Computed values

Crystal; Symmetry; Case; Theory; Remark; Result; measured
trigonal Mo2SiSe2S4; P-3m1; -; optB86b-vdW; -; ΔHf -0.75 eV/atom; -
orthorhombic Ni3Cu; Pmmm; -; r2SCAN meta-GGA; -; "electron occupation of the 3d subshell per nickel atom 8.8; Ni 3d-band center vs. EF (occupied states) -2.13 eV; electron occupation of the 3d subshell per copper atom 9.7; Cu 3d-band center vs. EF (occupied states) -3.10 eV"; -
orthorhombic FeTe; Cmme; -; r2SCAN+rVV10; -; magnitude of the Fe spin magnetic moment with spin-orbit coupling 3.06 μB; -
orthorhombic Zr4AlC2; Cmcm; -; r2SCAN meta-GGA; -; "G-modulus 100 GPa; modulus of elasticity in tension 246 GPa; Poisson's ratio 0.23; mass per unit volume 5.89 g/cc; bulk modulus of elasticity 152 GPa; universal anisotropy index A^U 0.27"; -
In3Ga2As3Sb2; Imm2; -1.5% uniaxial strain along [010]; DFT (PBEsol); -; "ΔE vs. the undeformed cell 1.547 meV atom⁻¹; uniaxial stress (tension positive) -1.106 GPa"; -
tetragonal MgNb4Rh5; P4/mmm; -; r2SCAN meta-GGA; -; "optical absorption per unit volume of a small spherical particle in water between 400 and 700 nm 12 μm²/μm³; optical absorption per unit volume of a small spherical particle in water between 700 and 1350 nm 4.9 μm²/μm³"; -
monoclinic V3TeI4Cl3; Cm; -; r2SCAN+U+rVV10; -; "effective mass of electrons along the crystallographic b axis 2.3 mₑ; me* at 3° from a 4.1 mₑ; electron effective mass at 3° from the normal to the ab plane 19 mₑ"; -
tetragonal Ca2Ir4ZnAs3; P-4m2; -; r2SCAN meta-GGA; -; "real part of the dielectric function at 633 nm 0.20; ε2 at 633 nm 21"; -
tetragonal In2AsP; I-42d; oxygen atom occupying a phosphorus lattice site; HSE06 hybrid DFT; -; "(+/0) thermodynamic transition level above the valence band edge 0.91 eV; (+/0) thermodynamic transition level below the conduction band edge 0.00 eV"; -
Ta2FeB2; Immm; -; r2SCAN with spin–orbit coupling; -; "Fe orbital magnetic moment (spin quantization axis along b) 0.107 μB; iron orbital moment m_orb for S ∥ a 0.123 μB"; -
SrTe2F11; Ibam; -; r2SCAN meta-GGA; "has imaginary modes; without LO-TO splitting"; highest Γ-point phonon frequency 654 cm^-1; -
orthorhombic MgTi3N; Cmcm; -; r2SCAN meta-GGA; -; "width of the energy range where the principal components of Re ε differ in sign 0.00 eV; average interband dielectric loss factor ε″ over the 800–2500 nm band 30"; -
orthorhombic CsMgAcF6; Imma; -; r2SCAN with spin–orbit coupling; -; "magnitude of the valence-band spin splitting 0.00 meV; coefficient α of the SOC-induced valence-band spin splitting 0.00 eV Å; spin splitting of the conduction band 0.00 meV; conduction band spin splitting parameter αc 0.00 eV Å"; -
rhombohedral Hf3B; R-3m; -; r2SCAN meta-GGA; -; V/N 17.7 Å³/atom; -
tetragonal BaAg2TlSe4; I-42m; -; DFT (PBEsol); without LO-TO splitting; highest Γ-point phonon frequency 191 cm^-1; -
matteuccite (NaHSO4·H2O); -; -; HSE06 hybrid DFT; -; "ε∞ 2.10; index of refraction 1.45; refractive index anisotropy (Δn) 0.045; below-gap reflectance 0.034; electronic polarizability αe 6.82 Å³ per formula unit"; refractive index = 1.47 (at 589 nm, greatest principal value, 298 K)
tetragonal LaPdPtGa2; P4/nmm; -; r2SCAN meta-GGA; -; "width of the energy range where the principal components of Re ε differ in sign 0.00 eV; average interband dielectric loss factor ε″ over the 800–2500 nm band 42"; -
hexagonal YMg2Al6; P6/mmm; -; r2SCAN meta-GGA; -; "partial DOS of Y 4d states at EF per eV and Y atom 0.73; partial DOS of Al 3p states at EF per eV and Al atom 0.31"; -
tetragonal MgAgAs; P4/nmm; -; AM05; -; density of electronic states g(E) within roughly 0.4 eV on either side of the Fermi level 0.118 states/eV per atom; -
beta-Rb2C2O4; -; -; r2SCAN meta-GGA; -; "maximum phonon frequency 1711 cm^-1; frequency of the highest longitudinal optical (LO) mode at the Γ point 1711 cm^-1; mean vibrational frequency 487 cm^-1; ΘD from the first moment of the phonon DOS 934 K; largest gap in the vibrational density of states (VDOS) 441 cm^-1; zero-point vibrational energy 90.6 meV atom⁻¹"; -
monoclinic Ca4Ga2Sn5; P2/m; -; r2SCAN meta-GGA; -; "intraband plasma frequency 4.70 eV; r.m.s. Fermi speed 7.58 ×10⁵ m/s; ρ0λ product 18.2 ×10⁻¹⁶ Ω m²; min. plasma freq. 2.90 eV; highest plasma frequency ωp in any direction 6.52 eV; resistivity–mean free path product along the best axis 11.0 ×10⁻¹⁶ Ω m²"; -
a-La18.18Hf18.18O63.64; -; fluorine atom occupying an oxygen site, average over sites; HSE06 hybrid DFT; "this method missed its lab check; a learned potential made the glass; only 2 of 6 sites gave a value"; "vertical trap level above the valence band edge for q = 0 → +1 3.78 eV; vertical transition level (0 → +1), depth below the conduction band minimum 1.53 eV"; -
(10-11) rhombohedral Li4Pt3Si surface; R32; -; r2SCAN meta-GGA; -; E_surf 1.11 J/m^2; -
amorphous In61Ge25Zr14 oxide; -; -; r2SCAN+rVV10; a learned potential made the glass; "cv (harmonic, 100 K) 0.177 J/(g K); cv (harmonic, 150 K) 0.259 J/(g K); cv (harmonic, 200 K) 0.321 J/(g K); cv (harmonic, 250 K) 0.367 J/(g K); cv (harmonic, 300 K) 0.401 J/(g K); cv (harmonic, 400 K) 0.445 J/(g K)"; -